According to r2SCAN+rVV10, the cobalt(II) fluoride (100)/barium disilicate (100) interface has a work of separation of 0.29 J m⁻², a smallest cross-interface atomic separation of 2.67 angstrom and a dipole-induced potential shift at the interface of 0.40 eV.